First-principles data

When zircon ScVO4(100) (outermost layer O, subsurface ScVO2) is calculated with r2SCAN, the filled surface-state level above E_v is 0.35 eV and the scalar surface stress ½ Tr f (positive if tensile) is -0.5 N/m.

We ran r2SCAN+rVV10 on CsEuBr3(010) (Pnma) (outermost layer a half-occupied layer of CsBr, subsurface Br) and found that its filled surface-state level above E_v is 0.13 eV, its offset of the empty surface band minimum below the bulk CBM is 0.21 eV and its scalar surface stress ½ Tr f (positive if tensile) is 0.0 N/m.

When SiP2O7(11-20) (P63/m) (outermost layer a half-occupied layer of O, subsurface a half-occupied layer of O and O) is calculated with r2SCAN, the filled surface-state level above E_v is 1.90 eV and the scalar surface stress ½ Tr f (positive if tensile) is 1.4 N/m.

When Mg4P6N12S(100) (I-43m) (outermost layer a half-occupied layer of P, subsurface 2 Mg) is calculated with r2SCAN, the filled surface-state level above E_v is 1.37 eV, the offset of the empty surface band minimum below the bulk CBM is 3.02 eV and the scalar surface stress ½ Tr f (positive if tensile) is 3.0 N/m.

When the (010) surface of Rb2Se3 (Cmc21) (ending in Rb over Rb and 2 Se) is calculated with r2SCAN+rVV10, the filled surface-state level above E_v is 0.24 eV and the scalar surface stress ½ Tr f (positive if tensile) is 0.1 N/m.

When C10H8N14Zn(010) (P-1) (outermost layer N (out of 3 N), subsurface N (out of HN2), a half-occupied layer of H, HN (out of HN2), 2 N (out of 3 N) and H) is calculated with r2SCAN+rVV10, the filled surface-state level above E_v is 0.18 eV and the scalar surface stress ½ Tr f (positive if tensile) is 0.1 N/m.

When Ba3Ta2O8(01-15) (R-3m) (outermost layer O, subsurface 2 O) is calculated with r2SCAN, the filled surface-state level above E_v is 0.35 eV, the offset of the empty surface band minimum below the bulk CBM is 0.23 eV and the scalar surface stress ½ Tr f (positive if tensile) is 0.8 N/m.

We ran r2SCAN+rVV10 on Ba5SiO4Br6(12-1) (C2/c) (outermost layer Si, subsurface BaOBr2) and found that its filled surface-state level above E_v is 0.59 eV, its offset of the empty surface band minimum below the bulk CBM is 0.75 eV and its scalar surface stress ½ Tr f (positive if tensile) is 0.1 N/m.

We ran r2SCAN+U on Ba2VO(PO4)2(20-1) (C2/c) (outermost layer a half-occupied layer of Ba2O2, subsurface OP, 2 O, VO, 2 O, OP, Ba2O2 and OP) and found that its filled surface-state level above E_v is 0.22 eV and its scalar surface stress ½ Tr f (positive if tensile) is -0.2 N/m.

We ran r2SCAN+rVV10 on the (130) surface of BaMnS2 (Cmcm) (ending in Mn over BaS) and found that its filled surface-state level above E_v is 0.27 eV and its scalar surface stress ½ Tr f (positive if tensile) is 0.2 N/m.

We ran r2SCAN on MgMo2O7(11-2) (P21/c) (outermost layer O (out of 3 O), subsurface O (out of MoO2), a half-occupied layer of O, O, MoO (out of MoO2), MoO, 2 O (out of 3 O) and MgO) and found that its filled surface-state level above E_v is 0.69 eV and its scalar surface stress ½ Tr f (positive if tensile) is 0.4 N/m.

We ran r2SCAN on HfNbO4(100) (I41md) (outermost layer O, subsurface HfNbO2) and found that its filled surface-state level above E_v is 0.12 eV and its scalar surface stress ½ Tr f (positive if tensile) is 1.5 N/m.

When Rb2PtC2(10-10) (P-3m1) (outermost layer Rb, subsurface PtC2) is calculated with r2SCAN (remark: The ionisation energy lies outside the usual range, so it may be wrong), the filled surface-state level above E_v is 0.16 eV and the scalar surface stress ½ Tr f (positive if tensile) is 0.3 N/m.